First-principles data

Crystal, Symmetry, Case, Method, Remark, Result
orthorhombic lead chlorobromide, Pnma, p-type carriers, r2SCAN + spin-orbit coupling, -, Seebeck coefficient at 600 K (doping 1e+18 per cm³) 753 μV/K; Seebeck coefficient at 600 K (doping 1e+19 per cm³) 555 μV/K; Seebeck coefficient at 600 K (doping 1e+20 per cm³) 358 μV/K; Seebeck coefficient at 600 K (doping 1e+21 per cm³) 169 μV/K
tetragonal BiGaNi2Zr2, I-42d, p-type carriers, r2SCAN + spin-orbit coupling, "The undoped crystal's own electrons and holes change the coefficient by 10 μV/K or more up to 10¹⁹ per cm³ at 600 K and up to 10²⁰ at 900 K, and the second set's often at heavier doping and lower temperature too. Those values, of which some even have their sign reversed, hang on the gap, and on giving electrons and holes the same relaxation time. HSE06 gives these bands a gap of 0.60 eV", Seebeck coefficient at 600 K (doping 1e+18 per cm³) 244 μV/K; Seebeck coefficient at 600 K (doping 1e+19 per cm³) 521 μV/K; Seebeck coefficient at 600 K (doping 1e+20 per cm³) 335 μV/K; Seebeck coefficient at 600 K (doping 1e+21 per cm³) 148 μV/K
monoclinic InAg5F8, C2/m, p-type carriers, r2SCAN + spin-orbit coupling, "The undoped crystal's own electrons and holes change the coefficient by 10 μV/K or more up to 10¹⁸ per cm³ at 600 K and up to 10²⁰ at 900 K, and the second set's often at heavier doping and lower temperature too. Those values, of which some even have their sign reversed, hang on the gap, and on giving electrons and holes the same relaxation time. r2SCAN usually makes a gap too narrow. HSE06 gives these bands a gap of 2.23 eV; The holes are so heavy that they may hop rather than move in bands, which the calculation assumes", Seebeck coefficient at 600 K (doping 1e+18 per cm³) 364 μV/K; Seebeck coefficient at 600 K (doping 1e+19 per cm³) 614 μV/K; Seebeck coefficient at 600 K (doping 1e+20 per cm³) 422 μV/K; Seebeck coefficient at 600 K (doping 1e+21 per cm³) 226 μV/K
tetragonal SnCd2GeAs4, I-4, negative charge carriers (e⁻), HSE06 + spin-orbit coupling, -, Seebeck coefficient at 600 K (doping 1e+18 per cm³) -184 μV/K; Seebeck coefficient at 600 K (doping 1e+19 per cm³) -70 μV/K